Within r2SCAN+rVV10, a-SiMgON (38.6 at.% Si, 3.8 at.% Mg, 10.4 at.% O and 47.2 at.% N) (remark: a learned potential made the glass) is found to have a mean Born effective charge of magnesium of 2.13 e, a mean Born effective charge of nitrogen of -2.39 e, a mean Born effective charge of oxygen of -2.01 e and a mean Born effective charge of silicon of 3.23 e.
Zr₂WGe₂ [P4/mbm, no. 127] was studied in DFT-r2SCAN, where its enthalpy of formation equals -0.64 eV per atom.
YCo₂Zn [R3m, no. 160] was studied in DFT-HSE06 (remark: doubtful), where its lowest optical-branch frequency at the BZ center (negative for an imaginary mode) equals 103.7 cm⁻¹.
The (100) surface of PtSe4 [P21/c] (ending in Se over Se and Pt) was studied in r2SCAN+rVV10, where its vacuum work function equals 5.08 eV.
Interstitial O (Oᵢ) in orthorhombic calcium zirconium trioxide [Pnma, no. 62] (under the most favorable growth conditions for the defect) was studied in r2SCAN with HSE06 band edges, where its defect formation energy at the valence band maximum (q = +1) equals 1.30 eV, its defect formation energy at the valence band maximum (q = 0) equals 2.17 eV and its defect formation energy at the valence band maximum (q = -1) equals 5.08 eV.
Within DFT-r2SCAN, Sc₃Ir₇Si₄ [C2/m, no. 12] is found to have a modulus of elasticity in shear of 101 GPa, a Young's modulus (Y) of 263 GPa, a Poisson's ratio ν of 0.31, a calculated density of 12.4 g/cm3, a bulk modulus −V(∂P/∂V) of 225 GPa and an AU of 0.27.
C₈H₄O₄Sn [C2, no. 5] was studied in r2SCAN+rVV10, where its energy above the convex hull equals 233 meV/atom, its cohesion energy equals 5.54 eV per atom, its calculated density equals 2.50 g/cm3 and its SOC-corrected formation energy equals -0.486 eV per atom.
Within DFT-r2SCAN, NaBi₂Sb₃O₁₁ [Pn3̄, no. 201] is found to have an enthalpy of formation of -1.60 eV per atom.
NiAlCr₄S₈ [F4̄3m, no. 216] was studied in DFT-r2SCAN, where its atomic volume equals 17.3 Å³/atom.
MoNb₅Co₄Ni₂ [Imm2, no. 44] was studied in PET-OMat-S (machine-learned potential), where its enthalpy of formation equals -0.04 eV per atom.
Within DFT-r2SCAN, Rb₂C₂ (dirubidium acetylide) [Pnma, no. 62] is found to have an electron effective mass along a of 1.3 m_0, an electron effective mass along the b axis of 1.4 m_0 and an effective mass of electrons along the crystallographic c axis of 15 m_0.
Sc₆FeAs₂ [P6̄2m, no. 189] was studied in r2SCAN+rVV10, where its modulus of elasticity in shear equals 31 GPa and its Young's modulus (Y) equals 84 GPa.
Within r2SCAN+U shifted to the HSE06 gap, MnZrF₆ (manganese hexafluorozirconate) [R3̄, no. 148] is found to have a long-wavelength refractive index of 1.45, an ion-clamped dielectric constant of 2.11, a refractive index at a wavelength of 589 nm of 1.46, a long-wavelength birefringence of 0.002, an optical birefringence at 589 nm of 0.002 and an Abbe number of 63.
Within DFT-r2SCAN, BaLa₄Cu₄FeO₁₃ [P4/m, no. 83] is found to have a net magnetic moment μ of 0.00 Bohr magnetons per atom.
Within DFT-r2SCAN, Ti3Se4 [P63/m] is found to have an atomic volume of 21.8 Å³/atom.
Neutral Se on the Hf site (SeHf) in ordered Hf₀.₅Zr₀.₅SSe [P2₁/m, no. 11] (24 atoms/cell) was studied in HSE06+D3, where its mean radial shift ⟨Δr⟩ of the defect's first neighbours (negative if inward) equals 0.016 Å and its maximum host-atom displacement equals 0.195 Å.